{"formula": "Lu4 O12 Zr3", "sg": "P1̄", "xc": "r2SCAN+rVV10", "unit-cell volume (Z = 1) [Å³]": 241.3, "volume per atom [Å³]": 12.70}